formula & symmetry & system & method & remark & result \\
\hline
Ba2ScWO5N & I4mm & (001) surface & r²SCAN & may be polar & surface energy γ 1.18 J m⁻² \\
Sr-Pd-Sn compound Sr$_{2}$Pd$_{2}$Sn$_{3}$ & C2/m & - & r²SCAN & metallic, and in good metals electrons carry most of the heat & K/μ 2.37; P-wave velocity V$_{P}$ 3.53 km/s; shear sound velocity 1.84 km/s; v$_{m}$ 2.05 km/s; Debye characteristic temperature 208 K; minimum lattice thermal conductivity κ$_{min}$ 0.46 W m-1 K-1 \\
YB4 & P4/mbm & at 600 K & r²SCAN & - & cutoff frequency for 50% of the phonon heat transport 97 1/cm; cutoff frequency for 90% of the phonon heat transport 478 1/cm \\
ditin trisulfide & - & Sb-on-S substitution ($\mathrm{Sb_{S}}$) (2-fold site) in a sheet, 1 in 18 & MS0 & doubtful: it includes the strain energy of another functional's geometry & substitution energy 1.52 eV \\